Simulation summary

monoclinic C7H5F2NO [P21] / LDA / unit-cell volume: 290.2 Å³ / number of atoms in the cell: 32 / volume per atom: 9.068 Å³